Computed values

## TiBi2 (space group Fddd), dilute Ga solute
r²SCAN results
remark: it replaces Bi
enthalpy of dissolution per solute atom at saturation: 0.67 eV
volume change: -9.5 Å³ per solute atom

## LaScPt2Zn (space group I-4m2, No. 119), +3% biaxial strain in the (001) plane, other dimensions held
r²SCAN results
remark: without LO-TO splitting
top zone-centre optical mode: 226 1/cm

## C6H8MnO4S2 (space group P21212)
r2SCAN+rVV10 and HSE06 results
highest LO frequency of the IR-active modes: 3093 1/cm

## BaRu4Sb12 (space group Im-3), (310) surface
r²SCAN results
work function Φ: 4.2 eV

## GaOF (space group P41212, No. 92), free holes
HSE06 + SOC results
maximum S²σ/τ at room temperature: 8.5 ×10¹⁰ W/(m K² s)
maximum S²σ/τ at 600 K: 18 ×10¹⁰ W/(m K² s)
maximum S²σ/τ at 900 K: 20 ×10¹⁰ W/(m K² s)

## C12H10ClN3O4 (space group P-1, No. 2)
r2SCAN+rVV10 results
2p-projected electron count per C site in the occupied bands: 2.7
normalized first moment of the occupied C 2p projected density of states about the VBM: -5.10 eV
1s-projected electron count per H site in the occupied bands: 0.6
normalized first moment of the occupied H 1s projected density of states about the VBM: -6.19 eV
2p-projected electron count per O site in the occupied bands: 4.6
normalized first moment of the occupied O 2p projected density of states about the VBM: -3.56 eV

## CsIrTe2 (space group P63/mmc, No. 194)
DFT-LDA results
remark: without LO-TO splitting
top zone-centre optical mode: 181 1/cm

## Ca2Rh3Li (space group R-3m)
PET-OMat-S (machine-learned potential) results
E_form: -0.3 eV per atom

## α-quartz SiO2 (space group P3221, No. 154), magnesium–gallium complex (Mg_Si–Ga_Si)
HSE results
M_tot (q = 0): 1 μ_B
M_tot (q = -1): 0 μ_B
M_tot (q = -2): 1 μ_B

## NaPrTe2 (space group Fd-3m, No. 227), magnesium atom occupying a praseodymium lattice site (Mg_Pr), in the growth that favours it most
r2SCAN+rVV10 with HSE06 band edges results
remark: further charges may be stable
defect formation energy E^f for a mid-gap Fermi level: 0.44 eV

## alpha-PbO2-type SnO2 (space group Pbcn), Co on Sn's site
r2SCAN with HSE06 band edges results
remark: further charges may be stable
full width at half maximum of the emission band at room temperature for electron capture at charge +1: 0.48 eV

## Na2MnGe2S6 (space group Cc)
r²SCAN results
3d-projected electron count per Mn site in the occupied bands: 5.3
normalized first moment of the occupied Mn 3d projected density of states about the VBM: -2.16 eV
4s-projected electron count per Ge site in the occupied bands: 1.2
normalized first moment of the occupied Ge 4s projected density of states about the VBM: -10.24 eV
4p-projected electron count per Ge site in the occupied bands: 2.2
3p-projected electron count per S site in the occupied bands: 4.8

## Ti4GaPN2 (space group P-6m2, No. 187)
r²SCAN results
3d-projected electron count per Ti site in the occupied bands: 2.7
occupied Ti 3d band centre relative to EF: -2.88 eV
4s-projected electron count per Ga site in the occupied bands: 1.2
occupied Ga 4s band centre relative to EF: -6.36 eV
4p-projected electron count per Ga site in the occupied bands: 2.3
occupied Ga 4p band centre relative to EF: -2.88 eV

## antiperovskite La3InC
GGA-PBEsol results
ρ: 6.55 g/cm^3
formation energy with respect to competing phases: 29 meV atom⁻¹
total DOS at the Fermi energy: 0.72 per eV per atom

## V4GeSiN2 (space group P-6m2, No. 187)
GGA-PBEsol results
electrical resistivity at 300 K: 39 μΩ·cm

## MgPd5As (space group P4/mmm, No. 123)
PBEsol+SOC results
N(E) within ~0.2 eV of EF: 0.388 states/eV per atom